Calculated properties

Y₂Cu₃Zn₈Ga₆ (R3̄m, No. 166) by r2SCAN -> phonon-limited resistivity at 300 K along the most conductive direction (r2SCAN) 15.29 μΩ cm, ratio of the largest to the smallest principal resistivity calculated with r2SCAN 1.34, phonon-limited resistivity at 77 K from the Ziman formula (r2SCAN) 3.29 μΩ cm, r2SCAN phonon-limited TCR at 300 K 0.353 % per K, r2SCAN Drude scattering time τ at 300 K 13.6 fs, intraband plasma energy at the r2SCAN level 4.41 eV